Calculated properties

Rb₂CoMnCl₆ (R3̄m, #166); r²SCAN+U; local magnetic moment on Co: -2.65 μB; local magnetic moment on Mn: 4.46 μB
Nb₃Ti₂Mo₂ (R3̄m, #166); PET-OMAD-S (machine-learned potential); G_Hill: 29.81 GPa; E_Hill: 83.99 GPa; elastic stiffness c11: 187.7 GPa; elastic stiffness c12: 137.1 GPa; elastic stiffness c13: 130.3 GPa; elastic stiffness c33: 211.2 GPa
Ti₂FeIr₂PdAl₂ (P4̄m2, #115); MACE-MPA-0 (machine-learned potential); lowest q = 0 optical phonon frequency ν_opt (minus sign if imaginary): 81.22 1/cm
Mg₂MoO₄(SeO₃) (P2₁, #4); r²SCAN shifted to the HSE06 gap; direct optical absorption onset E_onset at 1 μm⁻¹: 5.36 eV; theoretical offset of the absorption onset above the band gap: 0.03 eV; direct optical absorption onset E_onset at 10 μm⁻¹: 5.49 eV; absorption coefficient at 589 nm from direct transitions: 0.00 per μm; ideal PCE at 0.5 μm absorber thickness (direct transitions only): 0.0 %
NiPdB (P4/mbm, #127), 1 + 1 superlattice; SOGGA11; average volume per atom: 10.8 Å^3/atom
Au₅Zn₂Al₂ (C2/m, #12); r2SCAN; electronic density of states N(E_F) with SO coupling: 0.26 per eV per atom
Sr₂Si₂O₅(OH)₂·H₂O (Fdd2, #43); r²SCAN with spin–orbit coupling; SOC-induced valence-band spin splitting: 0.00 meV; spin-orbit-induced spin splitting in the conduction band: 0.00 meV
V₄FeRu (P4/mmm, #123); r2SCAN; V 3d electron count per atom (filled states): 3.9; mean energy of the filled vanadium 3d states measured from the Fermi level: -2.04 eV; Fe 3d electron count per atom (filled states): 6.7; mean energy of the filled iron 3d states measured from the Fermi level: -2.87 eV; Ru 4d electron count per atom (filled states): 7.3; mean energy of the filled ruthenium 4d states measured from the Fermi level: -3.42 eV